Pd2AlSn (P21/c) (2 + 2 superlattice) was studied in PBEsol, where its compression modulus equals 131 GPa.
FeK₂Cl₂F₂ (C2/m) was studied in r2SCAN+U, where its electric field gradient Vzz at Cl equals -3.88 ×10²¹ V/m², its η of the EFG at Cl equals 0.66, its magnitude of the Cl quadrupole coupling constant equals 7.67 MHz, its highest-frequency Cl NQR line equals 4.10 MHz, its electric field gradient Vzz at F equals 5.59 ×10²¹ V/m² and its η of the EFG at F equals 0.13.
Within r2SCAN, PbEu (P4/mmm) is found to have a 5d-projected local density of states at the Fermi level per eV per europium atom of 0.30, a 4f-projected local density of states at the Fermi level per eV per europium atom of 0.19, a 6s-projected local density of states at the Fermi level per eV per lead atom of 0.027 and a 6p-projected local density of states at the Fermi level per eV per lead atom of 0.30.
Within r2SCAN+rVV10, glassy La₀.₆Al₀.₂₁Hf₀.₁₉O₁.₅₉ (remark: a learned potential made the glass; this method failed its lab check; its conductivities tend to be low) is found to have an Allen-Feldman thermal conductivity at 100 K of 0.400 W m-1 K-1, an Allen-Feldman thermal conductivity at 150 K of 0.535 W m-1 K-1, an Allen-Feldman thermal conductivity at 200 K of 0.628 W m-1 K-1, an Allen-Feldman thermal conductivity at 250 K of 0.691 W m-1 K-1, an Allen-Feldman thermal conductivity at 400 K of 0.786 W m-1 K-1 and an Allen-Feldman thermal conductivity at 500 K of 0.814 W m-1 K-1.
Within r2SCAN+rVV10, a neutral copper vacancy (site 3 of 3) in Cu₄Ni₃Co (Cmm2) (calculated in a cell of 32 atoms) is found to have a D(E) averaged from about 0.4 eV below to about 0.4 eV above EF of 0.842 states/eV per atom, a spin polarization ratio near the Fermi energy of -59.35 %, a cell spin magnetic moment of 14.07 Bohr magnetons and a largest local magnetic moment (spin contribution) of 2.039 Bohr magnetons.
chrysoberyl (Al₂BeO₄) was studied in r2SCAN, where its me* along b equals 0.42 m_e, its electron effective mass me* along the a direction equals 0.44 m_e and its effective mass of electrons along the crystallographic c axis equals 0.47 m_e.
Within rMS-RPBEl, a substitutional germanium impurity at the silicon site in Al₆CoSi₂ (P31m) (1 out of 12) (remark: doubtful: it includes the strain energy of another functional's geometry) is found to have an energy of substitution of -0.11 eV.
ZnMn4O8 (R-3m) was studied in HSE06, where its theoretical bandgap energy equals 1.29 eV.
Within rev-vdW-DF2, VBr₂I (Ama2) (all spins aligned parallel) is found to have a total magnetic moment per atom of 0.50 μ_B/atom.
Within mBEEF, the CrMoW (100) surface (P4/nmm) (d_slab = 4.6 Å) (remark: doubtful: it includes the strain energy of another functional's geometry) is found to have a γ_surf of 3.54 J m-2.
In5N4P (R3m) (-1% uniaxial strain along [11-20]) was studied in r2SCAN, where its a-axis length equals 3.642 Å, its lattice constant c equals 45.56 Å, its ρ_calc equals 6.340 g/cc, its average nearest-neighbor distance ⟨dNN⟩ equals 2.197 Å, its minimum first-shell coordination distance d_min of N equals 2.145 Å and its maximum distance from N to its first-shell neighbors equals 2.211 Å.
Within r2SCAN+U, V₆MgO₁₅ (Cm) is found to have a mean Mg Bader volume of 5.3 Å³, a mean V Bader volume of 6.9 Å³ and a mean O Bader volume of 14.5 Å³.
Within r2SCAN+rVV10, Sr2Ag3AuSb4 (P-4m2) is found to have a V/N of 25.6 Å3/atom.
Within r2SCAN, Y2CuO4 (I4/mmm) is found to have a ΔHf of -2.95 eV atom⁻¹.
Sn₂Ga₂Ca₂O₉ (Pbcn) was studied in r2SCAN, where its C44 equals 43.7 GPa, its C55 equals 71.2 GPa and its C66 equals 77.2 GPa.
TmPdSn (Pnma) was studied in r2SCAN, where its distance between the nearest palladium and tin atoms equals 2.66 Å and its distance between the nearest thulium and palladium atoms equals 3.06 Å.
NiMoTi₂ (P4/mmm) was studied in r2SCAN, where its compression modulus equals 171 GPa.
Within r2SCAN, La3Rh2PtSn3 (P-62m) is found to have a plasma frequency of 2.90 eV, an RMS Fermi velocity of 3.88 ×10⁵ m/s, a product of resistivity and mean free path of 24.8 ×10⁻¹⁶ Ω m², a smallest principal plasma frequency of 2.44 eV, a maximum plasma frequency of 3.64 eV and a ρλ product along the best axis of 16.4 ×10⁻¹⁶ Ω m².
The (110) surface of NaAg7Cr8Hf8S32 (Fmm2) was studied in r2SCAN, where its surface ionization energy equals 5.58 eV.
Within LDA, Zn₃HgS₂Se₂ (Pmm2) is found to have a compression modulus of 74 GPa.
Rb4KCuSb2 (R-3m) was studied in r2SCAN+rVV10, where its mean Rb Bader volume equals 31.8 Å³, its mean K Bader volume equals 26.6 Å³, its mean Cu Bader volume equals 27.3 Å³ and its mean Sb Bader volume equals 63.0 Å³.
A neutral copper vacancy in Cu₂SmLiP₂ (P3̄m1) (under copper-rich conditions) was studied in r2SCAN, where its unrelaxed E_form equals 0.54 eV and its change in total magnetization ΔM (4f moments not counted) equals 0.0 Bohr magnetons.
RuPbO₃ (P2₁/m) was studied in r2SCAN, where its Debye temperature (elastic) equals 291.8 K.
Cd₃PbS₄ (Cm) was studied in HSE06, where its theoretical smallest valence-to-conduction band gap at the same k-point equals 2.773 eV.